* FeSi-type PtGa: MACE-MPA-0 (machine-learned potential) volume of the conventional unit cell 121.7 Å³, number of formula units Z 4
* AlNi (space group R-3m): PET-MAD-S 1.6 (machine-learned potential) volume of the conventional unit cell (hexagonal axes) 73.19 Å³, number of formula units Z 3
* ZrNbS4 (space group P2/m): r²SCAN+D3(BJ) volume of the conventional unit cell (6 atoms) 125.0 Å³
* alpha-GeSe (space group Pnma): LDA volume of the conventional unit cell 175.1 Å³, number of atoms in the cell 8
* AgVF6 (space group R-3): r²SCAN volume of the conventional unit cell (hexagonal axes) 294.5 Å³, number of formula units Z 3
* G-phase Mg6Ni16Ge7: r²SCAN volume of the conventional unit cell (116 atoms) 1495 Å³
* LaHS2 (space group P21/m): HSE volume of the conventional unit cell (Z = 2) 179.1 Å³
* Ba3As14 (space group P21/c): SCAN volume of the conventional unit cell (Z = 2) 975.5 Å³, volume per atom 28.69 Å³
* Ni5In3 (space group Cmmm): HSE volume of the conventional unit cell 223.0 Å³, number of formula units Z 2, volume per atom 13.94 Å³
* Ti2SiGe3 (space group C2): GGA-PBEsol volume of the conventional unit cell (12 atoms) 180.7 Å³
* cubic KNbO3: MACE-MPA-0+D3(BJ) (machine-learned potential) volume of the conventional unit cell (5 atoms) 65.60 Å³, volume per atom 13.12 Å³
* ZrScGa4 (space group P6/mmm): r²SCAN+SOC volume of the conventional unit cell 104.3 Å³, number of formula units Z 1, volume per atom 17.38 Å³